Simulation summary

According to HSE06 hybrid DFT, MgPdF4 in I4/mcm has a calculated electronic band gap of 3.21 eV.
At the r2SCAN meta-GGA level, hexagonal LiRuO3 in #182 shows an E_f of -1.44 eV atom⁻¹.
At the r2SCAN meta-GGA level, triclinic Ba2Fe2Al2H13 in #1 shows a crystal density of 4.03 g/cm3, an energy above the lowest-energy combination of other phases of 7 meV per atom, an E_coh of 3.00 eV atom⁻¹ and a N(EF) of 0.12 per eV per atom.
According to HSE06+D3, orthorhombic LaIn2I5 in #38 has a magnetic moment per atom of 0.00 μ_B/atom.